DFT results

YCuSnS3 [Ama2]; HSE; calculated VBM–CBM gap 2.09 eV
V3Pd2Pt [P4/mmm], under uniaxial strain of +0.8% in the [110] direction; DFT-LDA; calculated VBM–CBM gap 0.00 eV
Si3C [Imm2], biaxially strained by -1.5% in the (001) plane; HSE; calculated VBM–CBM gap 0.00 eV
Lu3NiGa2Al3 [P-62m], fixed Sc3NiGa2Al3 cell; vdW-DF-cx; calculated VBM–CBM gap 0.00 eV
BaPb2S3 [Immm]; HSE; calculated VBM–CBM gap 2.17 eV
Tl2Mo9S11 [R-3]; HSE; calculated VBM–CBM gap 0.00 eV
CoGaAl2 [Cmcm]; GGA-PBEsol; calculated VBM–CBM gap 0.00 eV
HfZrTi2Te8 [P2/m], 1 + 1 superlattice; r2SCAN-L; calculated VBM–CBM gap 0.00 eV
Sr3ReO6 [P21/c]; HSE; calculated VBM–CBM gap 0.96 eV
SrCu2O4 [I41/a]; HSE; calculated VBM–CBM gap 2.31 eV
Hg4In2O7 [P6_3/mmc]; HSE; calculated VBM–CBM gap 0.00 eV
Sr2TlInBrCl5 [P1]; evGW0@r2SCAN; calculated VBM–CBM gap 6.01 eV
Fe8Pt6CoPd [P-1], at 10 GPa; GGA-PBEsol; calculated VBM–CBM gap 0.00 eV
Cu4ZnHgSn2Se6Te2 [Cm], under uniaxial strain of +1.5% in the [010] direction; optPBE-vdW; calculated VBM–CBM gap 0.00 eV
B6P (boron subphosphide) [R-3m], geometry optimized with r2SCAN; CAM-B3LYP; calculated VBM–CBM gap 5.99 eV; vs lab value: band gap = 3.3 eV (300 K, indirect)
LiV3O6(TeO3)2 [P-1]; r²SCAN; calculated VBM–CBM gap 2.15 eV
LiVCoAl [F-43m]; HSE; calculated VBM–CBM gap 0.94 eV
Mg2SnSe4 [Pnma]; HSE; calculated VBM–CBM gap 2.37 eV
SiO2 (silicon dioxide) [C222_1]; HSE; calculated VBM–CBM gap 7.51 eV; vs lab value: SiO2 (phase not stated): band gap = 9.2 eV
CrB-type yttrium monosilicide [Cmcm], under uniaxial strain of -3% in the [010] direction; r²SCAN; calculated VBM–CBM gap 0.00 eV; vs lab value: unstrained YSi (Cmcm): band gap = 0 eV (metallic, no gap)
Cs2NiCrS4 [Fddd]; HSE; calculated VBM–CBM gap 0.91 eV
Ca4BiAsI2 [P2/m]; HSE; calculated VBM–CBM gap 1.49 eV
C22H24N4O4Zn [P-1]; HSE; calculated VBM–CBM gap 2.45 eV
Y6SbS5 [C2/m]; r²SCAN; calculated VBM–CBM gap 0.00 eV
PbxZn1−xSe (x = 0.933) [Fm-3m], random alloy; HSE; calculated VBM–CBM gap 1.00 eV
Mo3WTe2S2Se4 [Pm]; rev-vdW-DF2; calculated VBM–CBM gap 0.54 eV
(BaxSr1−x)2SiO4 (x = 0.25) [Pnma], random alloy; HSE (remark: The cell didn't keep the structure that is given, since the atoms of one kind of site moved 0.33 Å together, so its values are those of a distorted form); calculated VBM–CBM gap 6.30 eV
K2Cu3AlTe4 [C222]; HSE06 with spin-orbit coupling; calculated VBM–CBM gap 1.72 eV
MgMnP [Pnma]; r²SCAN; calculated VBM–CBM gap 0.00 eV
Cu6TaO8 [I422]; HSE; calculated VBM–CBM gap 0.00 eV
Zn2TeO5 [C2/c]; HSE; calculated VBM–CBM gap 3.11 eV
Pb2Cd4Se3Te3 [Cm]; HSE; calculated VBM–CBM gap 1.37 eV